Simulation summary

Calculations on magnesium hafnium nitride (MgHfN2) (R-3m) (-1% strain applied along the [0001] axis) with r2SCAN yield a mean lateral strain ε_lat of 0.124 %.